According to DFT-r2SCAN, LiLa₂MnSe₅ (Cmc2₁) has a field gradient Vzz (Li) of -0.037 ×10²¹ V/m², a field gradient's asymmetry (Li) of 0.82, a quadrupole coupling size (Li) of 0.035 MHz, a highest NQR line (Li) of 0.020 MHz, a field gradient Vzz (Mn) of 2.36 ×10²¹ V/m² and a field gradient's asymmetry (Mn) of 0.31.